First-principles data

At the N12 level, rhombohedral Ti2SrBaO6 [R3m] shows a unit cell volume (hexagonal axes, 30 atoms) of 367.9 Å³.